crystal, symmetry, method, remark, result
helvine (Be3Mn4Si3O12S), -, r²SCAN+rVV10, -, cell volume (Z = 2) 558.9 Å³; volume per atom 12.15 Å³
KIn2CAs, #99, TPSS, -, unit cell volume 134.2 Å³; number of atoms in the cell 5
Pt8Co2ZnHg, #139, DFT-HSE06, -, unit cell volume 361.0 Å³; number of atoms in the cell 24; volume per atom 15.04 Å³
L12 TiPd3, -, MEAM (force field), -, volume of the conventional unit cell (4 atoms) 59.64 Å³
LaMnFeIr2As12, #2, PET-OMat-S (machine-learned potential), -, cell volume V (17 atoms) 308.4 Å³
Ti5GeSb2, #140, PET-OMat-S (machine-learned potential), -, conventional cell volume (32 atoms) 567.3 Å³
CdHgZn2Se4, #111, r²SCAN+D3(BJ)+SOC, -, conventional cell volume 202.2 Å³; number of formula units Z 1
Zr5WN6, C2/m, MACE-MPA-0 (machine-learned potential), -, unit-cell volume (Z = 2) 284.9 Å³
La2Mg3Ge3, #166, DFT-r2SCAN, -, "unit cell volume (hexagonal axes, Z = 3) 581.0 Å³; volume per atom 24.21 Å³"
Na4AgCl5, #71, DFT-PBE, -, unit cell volume (Z = 2) 456.6 Å³
cadmium diarsenide (CdAs2), #98, PBEsol+D3(BJ), -, unit cell volume (Z = 4) 279.7 Å³
Ba2CaYSe4, #10, r²SCAN+rVV10, -, volume of the unit cell (8 atoms) 235.8 Å³
Ba3Ru2CoO9, #164, PBE+U, -, conventional cell volume 411.3 Å³; number of formula units Z 2
MnVS2, #186, DFT-r2SCAN, -, unit cell volume 132.5 Å³; number of atoms in the cell 8
wurtzite cadmium(II) selenide, #186, PET-OMAD-S+D3(BJ) (machine-learned potential), -, cell volume V (Z = 2) 109.0 Å³
Hf3Sn, #63, SevenNet-0 (machine-learned potential), doubtful, conventional cell volume 350.4 Å³; number of formula units Z 4; volume per atom 21.90 Å³
NaNO3, R3m, DFT-r2SCAN, -, unit cell volume (hexagonal axes) 176.4 Å³; number of atoms in the cell 15
EuNiIn2, #63, DFT-r2SCAN, -, unit cell volume (16 atoms) 353.8 Å³
Cd2SnGeN4, #31, r²SCAN+rVV10, -, unit cell volume 227.0 Å³; number of atoms in the cell 16; volume per atom 14.19 Å³
Ta5Cr2, #12, MACE-MPA-0 (machine-learned potential), -, unit-cell volume 227.7 Å³; number of formula units Z 2
TiNb2TaSi4, #25, DFT-PBEsol, -, unit cell volume 122.5 Å³; number of formula units Z 1; volume per atom 15.31 Å³
Y2Sc2BiSe3, #65, vdW-DF-cx, -, cell volume 376.3 Å³; number of formula units Z 2
La4Ni6Pt2SiGe7, I-42m, SevenNet-0 (machine-learned potential), -, unit cell volume (40 atoms) 710.1 Å³
Er2OsCd, P4/mmm, r²SCAN+rVV10, -, conventional cell volume (Z = 1) 86.88 Å³